Pt4Ru (R-3m, No. 166) by r²SCAN+rVV10 => volume of the conventional unit cell (hexagonal axes, 15 atoms) 221.6 Å³
Na4SiS4 (sodium orthothiosilicate) (P4_2/nmc, No. 137) by PBE => cell volume V (18 atoms) 402.1 Å³
CdS (cadmium sulphide) (P6_3mc, No. 186) by PBE+D3 => conventional cell volume 202.6 Å³, number of formula units Z 4
perovskite dysprosium orthogallate by r²SCAN+rVV10 => cell volume (20 atoms) 218.0 Å³
Al3CuRu2 (P4/mmm, No. 123) by SevenNet-l3i5 (machine-learned potential) => unit cell volume (Z = 1) 81.00 Å³
Sr3Au2In3 (Cmcm) by r²SCAN => unit-cell volume 920.6 Å³, number of atoms in the cell 32
Cu2PtLa (R3m, No. 160) by PET-OMat-S (machine-learned potential) => unit-cell volume (hexagonal axes) 236.7 Å³, number of formula units Z 3
Cu2SiSeTe2 (Cmc2_1, No. 36) by PBEsol => volume of the unit cell (Z = 4) 567.5 Å³, volume per atom 23.65 Å³
ZnPt2Ir (P4/mmm, No. 123) by PET-MAD-S 1.6 (machine-learned potential) => conventional cell volume 58.31 Å³, number of atoms in the cell 4
V2CdSe4 (C2/m, No. 12) by PBEsol => unit cell volume 269.2 Å³, number of atoms in the cell 14, volume per atom 19.23 Å³
C15 YIr2 (Fd-3m) by HSE06 => unit cell volume (24 atoms) 424.8 Å³
AlGaBN3 (Cmcm, No. 63) by rev-vdW-DF2 => unit-cell volume (24 atoms) 241.7 Å³, volume per atom 10.07 Å³
Heusler AlTaNi2 by r²SCAN => unit-cell volume 209.1 Å³, number of formula units Z 4, volume per atom 13.07 Å³
monoclinic diboron trisulfide by PBE (remark: it relaxed far from the starting structure) => unit-cell volume 1069 Å³, number of formula units Z 8, volume per atom 26.73 Å³
InGa3PSb3 (P3m1) by HSE06 => volume of the unit cell 225.6 Å³, number of formula units Z 1
CuYMgP2 (Cm, No. 8) by PBEsol => volume of the unit cell 183.8 Å³, number of formula units Z 2
InSrBaSbO6 (P2_1, No. 4) by HSE06 => volume of the conventional unit cell 275.4 Å³, number of formula units Z 2
ZnLiF3 (Cmcm, No. 63) by PBEsol+D3(BJ) => volume of the conventional unit cell 199.3 Å³, number of formula units Z 4
Hg2TeSe (Pmn2_1, No. 31) by BEEF-vdW => unit-cell volume 284.5 Å³, number of formula units Z 2, volume per atom 35.57 Å³
Cd5ZnRu (Immm, No. 71) by HSE06 => unit cell volume (Z = 2) 279.6 Å³, volume per atom 19.97 Å³
WZ indium(III) phosphide by PET-OMAD-S+D3(BJ) (machine-learned potential) => volume of the conventional unit cell 98.72 Å³, number of atoms in the cell 4
AlGaIn2Sb4 (P-4m2, No. 115) by PBEsol => volume of the conventional unit cell (8 atoms) 252.8 Å³
Sn2Si8GeC (Cm, No. 8) by PBEsol => unit cell volume (Z = 2) 491.5 Å³
CdSrSi (P-6m2, No. 187) by PET-MAD-S 1.6 (machine-learned potential) => unit cell volume (3 atoms) 80.45 Å³